DFT results

With HSE06, we obtain for Mo incorporated on the Zn sublattice (Mo_{Zn}) in ZnSe a full width at half maximum of the emission band at 300 K for electron capture at charge +2 of 0.35 eV.
With r²SCAN with HSE06 band edges, we obtain for F incorporated on the O sublattice (F_{O}) in AgInW2O8 [P2/c] (4g (0.37, 0.4, 0.45)) (remark: further charges may be stable) a FWHM at 300 K of the luminescence from hole capture by a centre of charge 0 of 0.57 eV.
With r²SCAN+rVV10 with HSE06 band edges, we obtain for Nb incorporated on the Hf sublattice (Nb_{Hf}) in 1T-HfSe2 [P-3m1] a full width at half maximum of the emission band at 300 K for electron capture at charge +1 of 0.27 eV.
With r²SCAN with HSE06 band edges, we obtain for Ti on Nb's site in InNbO4 [C2/m] (remark: further charges may be stable) a full width at half maximum of the emission band at 300 K for electron capture at charge 0 of 0.72 eV.
With r²SCAN with HSE06 band edges, we obtain for N incorporated on the O sublattice (N_{O}) in Sr2BiScO6 [P2_1/c] (4e (0.33, 0.21, 0.04)) a FWHM at 300 K of the luminescence from hole capture by a centre of charge -1 of 0.57 eV.
With r²SCAN with HSE06 band edges, we obtain for Se vacancy in Mg3SeS2 [Immm] (remark: further charges may be stable) a FWHM at 300 K of the luminescence from hole capture by a centre of charge +1 of 0.51 eV.
Calculations on O on Se's site in YScO2Se [P21/m] with r²SCAN with HSE06 band edges yield a FWHM at 300 K of the luminescence from hole capture by a centre of charge -1 of 0.48 eV.
With HSE06, we obtain for Mn on Si's site in 3C-SiC [F-43m] a FWHM at 300 K of the luminescence from hole capture by a centre of charge 0 of 0.40 eV.
With r²SCAN+rVV10 with HSE06 band edges, we obtain for S incorporated on the P sublattice (S_{P}) in BaP4Te2 [Pnma] (4c (0.1, 0.25, 0.67)) (remark: further charges may be stable) a FWHM at 300 K of the luminescence from hole capture by a centre of charge -1 of 0.31 eV.
Calculations on N incorporated on the O sublattice (N_{O}) in CrVO4-type InVO4 (8g (0.24, 0.98, 0.25)) with r²SCAN with HSE06 band edges yield a full width at half maximum of the emission band at 300 K for electron capture at charge 0 of 0.61 eV.
Calculations on H in an interstitial position (H_{i}) in SrTiSiO5 [C2/c] with r²SCAN with HSE06 band edges (remark: further charges may be stable) yield a FWHM at 300 K of the luminescence from hole capture by a centre of charge 0 of 0.73 eV.
With r²SCAN with HSE06 band edges, we obtain for Sb incorporated on the Ge sublattice (Sb_{Ge}) in Pb3GeO5 [P2_1] a FWHM at 300 K of the luminescence from hole capture by a centre of charge -1 of 0.58 eV.